Calculated properties

formula	space group	method	electron affinity E_EA of the free-standing monolayer [eV]	monolayer thickness t (top to bottom atomic plane) [Å]	bulk interlayer spacing [Å]	min. interlayer contact length [Å]
InGeIBr4	C2/m	r2SCAN+rVV10	4.14	4.27	5.86	3.38